First-principles data

Pu3KCs4Cl12 [Im-3m, #229] by r2SCAN+rVV10 -> site moments (Pu) 5.15 μB
Cr2MnO5 [Cmcm, #63], (110) facet by r2SCAN+rVV10 -> work function 5.28 eV
CaTlRbCl6 [P312, #149] by HSE -> calculated band gap 3.75 eV
FrBrF4 [Immm] by r²SCAN -> energy above hull 0.0 meV/atom, density 5.08 g/cm³, formation energy with spin-orbit coupling -1.725 eV/atom
C20H26CuN4O8 [P-1] by r2SCAN+rVV10 -> distance to the next valence band of its spin 0.06 eV
CoMoB3 [Cmcm, #63] by r²SCAN -> permittivity at 633 nm (ε1) -0.16, permittivity at 633 nm (ε2) 27
η-Cu3Ti3O by r2SCAN, harmonic -> top of the phonon spectrum by r2SCAN 509 cm⁻¹, lowest phonon among the waves that double the cell (negative if imaginary) by r2SCAN 79 cm⁻¹, ratio of the lowest phonon gap's upper edge to its lower (1 if there is no gap) by r2SCAN 1.44, harmonic heat capacity per volume at 298 K by r2SCAN 2.96 MJ/(m³·K)
cubic LiCl(100)/hexagonal LaBr3(10-11) heterointerface by r2SCAN+rVV10 with HSE06 band edges -> valence offset (film less substrate) -0.715 eV, conduction offset (film less substrate) 2.77 eV
cubic Ge(110)/tetragonal BAsO4(100) by r2SCAN+rVV10 -> work of separation 0.63 J/m², shortest distance across 1.90 Å, interface dipole -0.33 eV
As3Te2 [R-3m, #166] by r²SCAN -> spin polarisation of the current, negative for the minority spin 0.00 %, lowest plasma frequency of any direction 4.49 eV, highest plasma frequency of any direction 5.61 eV, resistivity times mean free path 14.4 10⁻¹⁶ Ω m², resistivity times mean free path, along the best axis 12.8 10⁻¹⁶ Ω m², resistivity times mean free path, along the worst axis 19.3 10⁻¹⁶ Ω m²
CoMn3 [P4/mmm, #123] by r2SCAN with spin–orbit coupling -> magnetic anisotropy constant 0.65 MJ/m³, magnetic anisotropy energy 0.052 meV per magnetic atom, magnetic anisotropy field 1.5 T, magnetic hardness parameter 0.85, bound on the energy product 225 kJ/m³, spin magnetisation 1.06 T
K3AuSe2 [R-3c], electrons by r2SCAN with spin–orbit coupling -> Seebeck coefficient at 900 K (doping 1e+18 per cm³) -562 μV/K, Seebeck coefficient at 900 K (doping 1e+19 per cm³) -365 μV/K, Seebeck coefficient at 900 K (doping 1e+20 per cm³) -178 μV/K, Seebeck coefficient at 900 K (doping 1e+21 per cm³) -49 μV/K